Computed values

monoclinic ordered FePt2Se0.5S1.5 (Cm, no. 8); r2SCAN; ⟨dNN⟩ (Pt site, 10-fold coordination): 2.799 Å